Simulation summary

LDA gives Heusler FeCo2Ge a net magnetisation of 5.48 μB per formula unit. HSEsol gives zincblende beryllium telluride a net magnetisation of 0.00 μB per formula unit. r²SCAN+rVV10 predicts that HgLa3O (Imma) has a net magnetisation of 0.00 μB per formula unit. r2SCAN gives Pb2CaO3 (I4/mmm) a net magnetisation of 0.00 μB per formula unit. PBE+U gives Pb4Cr2O7 (Cmce) a net magnetisation of 0.00 μB per formula unit. PBEsol predicts that FeMn3B4 (Pm) has a net magnetisation of 6.84 μB per formula unit. WC gives MnCrTe2 (P4/mmm) (remark: another spin order may be lower) a net magnetisation of 8.60 μB per formula unit. r2SCAN predicts that Zn8Cu2Fe (C2/m) has a net magnetisation of 0.00 μB per formula unit.